First-principles data

compound & space group & system & method & remark & result \\
\hline
MnSeO$_{4}$ & Pnma & - & r2SCAN+U and HSE06 & - & electronic permittivity 3.05; ionic permittivity 6.26; refractive index 1.75; birefringence 0.025; reflectance below the gap 0.074; electronic polarisability 7.89 Å³ per formula unit \\
Y$_{2}$Br$_{4}$ICl & Cm & - & r2SCAN+D3(BJ) & - & formation energy -2.34 eV/atom \\
BiPdCl$_{6}$ & C2/m & - & r2SCAN+rVV10 & - & field gradient Vzz (Bi) 14.6 ×10²¹ V/m²; field gradient's asymmetry (Bi) 0.70; quadrupole coupling size (Bi) 149 MHz; highest NQR line (Bi) 23.8 MHz \\
MgZnS$_{2}$ & Pna2$_{1}$ & - & HSE06 & - & formation energy -1.27 eV/atom \\
Mg$_{14}$NiZn & Amm2 & - & r2SCAN & - & mean Bader basin volume (Mg) 13.3 Å³; mean Bader basin volume (Ni) 48.0 Å³; mean Bader basin volume (Zn) 42.2 Å³ \\
MgAu$_{6}$In & I4/mmm & - & r2SCAN & - & field gradient Vzz (Mg) -0.97 ×10²¹ V/m²; field gradient's asymmetry (Mg) 0.00; quadrupole coupling size (Mg) 4.66 MHz; highest NQR line (Mg) 1.40 MHz; field gradient Vzz (In) -1.22 ×10²¹ V/m²; field gradient's asymmetry (In) 0.00 \\
Fr$_{2}$AmF$_{8}$ & I4/mmm & - & r2SCAN & - & energy above hull 28 meV/atom; density 4.80 g/cm³; formation energy with spin-orbit coupling -2.875 eV/atom \\
ScCrAs$_{2}$ & R-3m & - & r2SCAN & - & permittivity at 633 nm (ε1) 9.2; permittivity at 633 nm (ε2) 16 \\
CaLaCuSeS$_{2}$ & Cmcm & - & r2SCAN shifted to the HSE06 gap & - & refractive index at 589 nm (along a) 2.68; refractive index at 589 nm (along b) 2.61; refractive index at 589 nm (along c) 2.68 \\
Rh$_{2}$Ga$_{5}$(10-1) surface & C2/c & - & r2SCAN & - & surface energy 0.98 J/m2 \\
VPS$_{4}$(11-1) surface & C2/m & top layer S, then S, P and V, from the bulk band edges & HSE06 & - & surface electron affinity 4.84 eV \\
CaMgPCl & R-3m & - & r2SCAN+D3(BJ) & without LO-TO splitting & highest zone-center phonon frequency 356 cm-1 \\
Ta$_{2}$Al & I4/mmm & - & HSEsol+SOC & without LO-TO splitting & highest zone-center phonon frequency 312 cm-1 \\
CaLaCo$_{4}$Si$_{2}$ & P-6m2 & - & r2SCAN & metallic, and in good metals electrons carry most of the heat & bulk over shear modulus 2.40; longitudinal sound speed 5.18 km/s; transverse sound speed 2.68 km/s; mean sound speed 3.00 km/s; Debye temperature 339 K; minimum lattice thermal conductivity 0.84 W/(m K) \\
Sc$_{4}$OsCl$_{4}$ & C2/c & free carriers (electrons) & r2SCAN + SOC & The undoped crystal's own electrons and holes change the coefficient by 10 μV/K or more up to 10¹⁹ per cm³ at 600 K and up to 10²⁰ at 900 K, and the second set's often at heavier doping and lower temperature too. Those values, of which some even have their sign reversed, hang on the gap, and on giving electrons and holes the same relaxation time. r2SCAN usually makes a gap too narrow. HSE06 gives these bands a gap of 1.30 eV; The electrons are so heavy that they may hop rather than move in bands, which the calculation assumes & Seebeck coefficient at 300 K (doping 1e+18 per cm³) -720 μV/K; Seebeck coefficient at 300 K (doping 1e+19 per cm³) -523 μV/K; Seebeck coefficient at 300 K (doping 1e+20 per cm³) -328 μV/K; Seebeck coefficient at 300 K (doping 1e+21 per cm³) -150 μV/K \\
LaYMn$_{2}$Co$_{2}$P$_{4}$ & C222 & - & PBEsol & - & lowest optical phonon at the zone centre (negative if imaginary) 125.0 cm⁻¹ \\
C$_{12}$N$_{2}$Br$_{2}$F$_{8}$ & P2$_{1}$/c & - & r2SCAN+rVV10 & - & electron density of states mass 9.6 m_e; effective density of conduction states at 300 K 7.4e+20 per cm³; distance to the next conduction band 0.00 eV; hole density of states mass 27 m_e; effective density of valence states at 300 K 3.6e+21 per cm³; distance to the next valence band 0.00 eV \\
TiTa$_{3}$Co$_{7}$Cu & P3m1 & - & mBEEF & - & net magnetic moment 0.63 μB/atom \\
α-Bi$_{2}$Te$_{3}$ & - & Mg at the Bi position, in the growth environment that most promotes this defect & r2SCAN+rVV10 with HSE06 band edges & - & formation energy with Fermi level at valence band top (charge +1) 1.11 eV \\
Y$_{6}$NiPt$_{7}$ & R-3 & - & r2SCAN & - & formation energy -1.18 eV/atom \\
Cr$_{2}$MnPd$_{9}$ & P4/mmm & Cu at the Pd position (site 3 of 4), 1-in-36 replacement & r2SCAN & doubtful & net spin moment of the cell 45.06 μB \\
C$_{4}$H$_{10}$I$_{3}$NZr & P-1 & - & r2SCAN+rVV10 & - & elastic constant (C45) 0.3 GPa; elastic constant (C46) 1.1 GPa; elastic constant (C56) 0.9 GPa \\
CaNd2Ga2O7 & Cc & - & r2SCAN & - & volume 12.2 Å³/atom \\
Ga$_{3}$BNAs$_{3}$ & Cm & - & PBEsol & - & formation energy -0.07 eV/atom \\
RbAu$_{3}$SnSi$_{2}$Te$_{6}$ & P3 & - & r2SCAN+rVV10 & - & shear modulus 10 GPa; Young's modulus 25 GPa \\
Ba$_{2}$OsH$_{6}$ & Fm-3m & - & r2SCAN & - & shear modulus 21.6 GPa; Young's modulus 56.1 GPa; Poisson ratio 0.30; density 5.98 g/cm³; hydrostatic bulk modulus 46.1 GPa; universal anisotropy index 0.30 \\
Ta$_{2}$VO$_{6}$(010) surface & C2/m & 7.4 Å slab & r2SCAN+rVV10 & - & surface ionization energy 3.16 eV \\
amorphous SiO$_{2}$ with a RhRu overlayer & - & - & r2SCAN with HSE06 band edges & a learned potential made the glass; doubtful & hole barrier 4.911 eV \\
InSb2Te4 & R-3m & - & r2SCAN+rVV10 & - & depth of a free layer's highest filled level below the vacuum's 4.64 eV; step in the vacuum level across a free layer 0.00 eV; calculated excess of a free layer's band gap over the crystal's 0.00 eV; net moment of a free layer 0 μB per nm²; exfoliation energy 21.8 meV/Å² \\
RbSr$_{2}$NbO$_{5}$ & Immm & - & r2SCAN & - & formation energy -2.91 eV/atom \\
C$_{11}$H$_{14}$ClNO$_{2}$ & P2$_{1}$ & - & r2SCAN+rVV10 & - & mean electron effective mass 6.60 m_e \\
Sr$_{4}$ZrTi$_{3}$O$_{12}$ & P4/mmm & - & r2SCAN & - & energy above hull 34 meV/atom; cohesive energy 6.51 eV/atom; density 5.14 g/cm³ \\